At the DFT-r2SCAN level, PtNi8Si4B2 in I-42m shows a free-carrier plasma frequency of 2.81 eV, a Fermi velocity vF (rms) of 3.06 ×10⁵ m/s, a bulk resistivity × electron mean free path of 20.7 ×10⁻¹⁶ Ω m², an ωp,min of 1.78 eV, a largest intraband plasma frequency of 4.16 eV and a ρλ along the most favorable axis of 9.70 ×10⁻¹⁶ Ω m².